DFT results

r2SCAN+rVV10 gives TaB2(10-11)/LaMg2(110) a work of separation (WoS) of 2.63 J m⁻², a closest atomic contact across the interface of 2.43 angstrom and a contact potential difference of 1.36 eV. r2SCAN+rVV10 predicts that BaNb7O9(001)/NbBO4(110) (remark: this method failed a lab check: work of separation) has a work of separation (WoS) of 0.99 J m⁻². r2SCAN+rVV10 predicts that ZrAl3(001)/Pd7Se4(010) has a work of separation (WoS) of 3.21 J m⁻², a closest atomic contact across the interface of 2.39 angstrom and a contact potential difference of -0.89 eV. r2SCAN+rVV10 predicts that Pt(111)/BeO(11-20) (remark: this method failed a lab check: work of separation) has a work of separation (WoS) of 0.906 J m⁻². r2SCAN+rVV10 gives SrSe(100)/HgCdTe2(001) [zincblende (100)] a work of separation (WoS) of 0.49 J m⁻², a closest atomic contact across the interface of 2.94 angstrom and an interface dipole potential step ΔV of -0.83 eV. r2SCAN+rVV10 gives PtO2(110)/hexagonal MoS2(0001) a work of separation (WoS) of 0.496 J m⁻², a closest atomic contact across the interface of 2.59 angstrom and an interface dipole potential step ΔV of 1.62 eV. r2SCAN+rVV10 predicts that HfGeO4(001) with a Ru(0001) overlayer (remark: this method failed a lab check: a work of adhesion's change between two substrates) has an interfacial cleavage energy of 1.70 J m⁻², an adhesion energy Wad (capped at twice the metal's surface energy) of 1.70 J m⁻² and a Young–Dupré contact angle of 118 deg. r2SCAN+rVV10 predicts that R-3m KDyS2(0001) on Pnma TaVO5(010) has a work of separation (WoS) of 0.514 J m⁻², a closest atomic contact across the interface of 2.66 angstrom and an interface dipole potential step ΔV of -4.17 eV.